Simulation summary

Task: estimate the hybrid DFT (HSE06) result for chalcopyrite copper indium sulfide (I-42d).
Answer: conventional cell volume 344.7 Å³ and number of atoms in the cell 16

Task: estimate the DFT (r2SCAN) result for HfV2 (I41/amd).
Answer: conventional cell volume (Z = 4) 201.2 Å³

Q: What does DFT (r2SCAN) give for GeMg2N4Si (I-4)?
A: The unit-cell volume is 178.0 Å³, the number of formula units Z is 2 and the volume per atom is 11.12 Å³.

Q: What does PBE0 give for AuIrS4 (P2/m)?
A: The unit cell volume (6 atoms) is 113.0 Å³ and the volume per atom is 18.83 Å³.

Q: What does r2SCAN+rVV10 give for Cs2BeInBr5 (I4/mcm)?
A: The unit cell volume is 1245 Å³ and the number of formula units Z is 4.

Task: estimate the vdW-DF-cx result for LuC3O6H3 (R3m).
Answer: cell volume (hexagonal axes) 352.8 Å³ and number of atoms in the cell 39

Task: estimate the PET-OMat-S (machine-learned potential) result for La2Rh (R-3m).
Answer: conventional cell volume (hexagonal axes, 9 atoms) 293.6 Å³

Task: estimate the DFT (r2SCAN) result for Ni6CoSi7 (P4/mmm).
Answer: unit cell volume (Z = 1) 152.0 Å³ and volume per atom 10.86 Å³

Q: What does PET-OMAD-S+D3(BJ) (machine-learned potential) give for Cd6HgTe7 (R3m)?
A: The unit cell volume (hexagonal axes) is 1387 Å³ and the number of formula units Z is 3.

Q: What does r2SCAN+D4 give for Na3Sr3Zn3BiAs2 (Imm2)?
A: The unit cell volume is 629.2 Å³, the number of formula units Z is 2 and the volume per atom is 26.22 Å³.

Q: What does DFT (r2SCAN) give for ScVIr2Sb2 (I-42d)?
A: The cell volume V is 468.5 Å³ and the number of formula units Z is 4.

Task: estimate the r2SCAN+rVV10 result for BiGe2ScSeTe4 (Cm).
Answer: conventional cell volume (Z = 2) 538.2 Å³ and volume per atom 29.90 Å³

Q: What does HSE06+D3(BJ) give for C6H12Se2 (P-1)?
A: The unit cell volume (Z = 2) is 416.3 Å³.

Q: What does r2SCAN+U give for CaFeO4Sc (P21/c)?
A: The unit cell volume is 627.8 Å³ and the number of formula units Z is 8.

Q: What does DFT (PBE) give for YGaN2 (P-4m2)?
A: The conventional cell volume is 60.16 Å³ and the number of formula units Z is 1.

Q: What does DFT (PBEsol) give for NSbTi2 (R3m)?
A: The unit cell volume (hexagonal axes) is 169.7 Å³, the number of atoms in the cell is 12 and the volume per atom is 14.14 Å³.

Q: What does r2SCAN+rVV10 give for BC8N (Pc)?
A: The conventional cell volume (80 atoms) is 700.0 Å³.

Q: What does DFT (r2SCAN) give for VGeO4 (I41md)?
A: The volume of the conventional unit cell is 229.1 Å³, the number of formula units Z is 4 and the volume per atom is 9.548 Å³.

Q: What does DFT (PBE) give for palladium ditelluride (Pa-3)?
A: The cell volume V (Z = 4) is 298.4 Å³.

Q: What does DFT-LDA give for GaGe2SbTe5 (P3m1)?
A: The unit-cell volume is 240.4 Å³ and the number of atoms in the cell is 9.

Q: What does r2SCAN+U give for CoCrO6Y2 (P21/c)?
A: The volume of the conventional unit cell (20 atoms) is 212.8 Å³ and the volume per atom is 10.64 Å³.

Q: What does hybrid DFT (HSE06) give for IrPtSm (Imma)?
A: The unit-cell volume (12 atoms) is 222.2 Å³.

Task: estimate the r2SCAN+U+rVV10 result for Ta2VO6 (P42/mnm).
Answer: volume of the conventional unit cell (18 atoms) 207.4 Å³ and volume per atom 11.52 Å³

Task: estimate the r2SCAN+rVV10 result for potassium tetraselenotungstate (Pnma).
Answer: unit-cell volume (28 atoms) 862.7 Å³

Task: estimate the PET-OMat-S (machine-learned potential) result for CoNiPt6Si8 (Cm).
Answer: volume of the unit cell 462.6 Å³ and number of formula units Z 2

Task: estimate the r2SCAN+rVV10 result for calcium metatantalate (C2/m).
Answer: unit-cell volume 244.5 Å³ and number of atoms in the cell 18

Q: What does r2SCAN+rVV10 give for Bi2Cs3O12Ta3 (C2/m)?
A: The conventional cell volume (Z = 2) is 801.6 Å³.

Task: estimate the hybrid DFT (HSE06) result for TiNi2Si2 (I4/mmm).
Answer: conventional cell volume (Z = 2) 126.4 Å³

Task: estimate the DFT (PBEsol) result for GeLi2Te4Zn (I-42m).
Answer: unit cell volume (16 atoms) 458.8 Å³

Task: estimate the BLYP result for MoN2Ti (P63/mmc).
Answer: volume of the unit cell (Z = 2) 82.55 Å³ and volume per atom 10.32 Å³

Q: What does DFT (r2SCAN) give for FeH4Tm (Cmcm)?
A: The unit cell volume (24 atoms) is 186.2 Å³.

Q: What does DFT (PBEsol) give for Br6KSn2Tl (R3)?
A: The unit cell volume (hexagonal axes, 30 atoms) is 1084 Å³ and the volume per atom is 36.13 Å³.